Calculated properties

Mg2ZnBN3 (space group Pmmm)
functional: r²SCAN+rVV10
conventional cell volume (Z = 1): 87.78 Å³
volume per atom: 12.54 Å³

CuCdSi3As5 (space group P1)
functional: r²SCAN+rVV10
unit cell volume: 216.3 Å³
number of formula units Z: 1